Calculated properties

Tc2Ru5Ir in Amm2 by DFT (r2SCAN) => Tc 4d electron count per atom (filled states) 5.9, DOS-weighted average of E − EF over occupied Tc 4d states -3.16 eV, Ru 4d electron count per atom (filled states) 7.2, DOS-weighted average of E − EF over occupied Ru 4d states -3.19 eV, Ir 5d electron count per atom (filled states) 7.8, DOS-weighted average of E − EF over occupied Ir 5d states -3.93 eV
La6Zn5Ga in #65 by DFT (r2SCAN) => optical dielectric constant (real part, 633 nm) -4.4, optical dielectric constant (imaginary part, 633 nm) 21
ZnSiP in C2/m by DFT (r2SCAN) => stiffness matrix element C46 -4.3 GPa
CdSiAsP in #9, carbon-for-arsenic substitution (CAs), at the chemical potential limit most favorable to the defect by r2SCAN with HSE06 band edges => formation energy (EF = Eg/2) 2.11 eV
Al3Sc(111) on LiF(110) by r2SCAN+rVV10 => interfacial distance 2.04 Å
hexagonal Mn3Ge in #194, biaxial ε∥ = +2.4%, (0001) plane by hybrid DFT (HSE06) => lowest zone-center optical phonon frequency (negative if imaginary) 77.81 1/cm
PbPu(AsO4)2 in #12 by DFT (r2SCAN) => Pu spin moment magnitude (with SOC) 3.34 μ_B, net μ_spin (SOC) 3.84 μB per formula unit
Sb in Pm-3m by r2SCAN+rVV10 => average atomic basin volume of antimony from Bader analysis 29.0 Å^3
P42/mnm MgF2(100) on C2/c Y2SiO5(20-1), fit 2 by r2SCAN+rVV10 with HSE06 band edges => valence band offset of MgF2 with respect to Y2SiO5 -3.16 eV, conduction band offset of MgF2 with respect to Y2SiO5 -0.0837 eV
Pd6CuIn in P4/mmm by DFT (r2SCAN) => stiffness matrix element C11 196 GPa, stiffness matrix element C12 153 GPa, stiffness matrix element C13 158 GPa, stiffness matrix element C33 193 GPa, stiffness matrix element C44 69.9 GPa, stiffness matrix element C66 63.0 GPa
Nb1.25Bi0.75O5 in #15, random substitutional alloy by DFT (r2SCAN) => formation energy -2.08 eV/atom
La2AgC in #63 by DFT (r2SCAN) => rigidity modulus 23.6 GPa, elastic modulus 62.5 GPa, Poisson ratio 0.33, mass density 6.84 g cm⁻³, incompressibility K 59.9 GPa, universal elastic anisotropy (AU) 0.30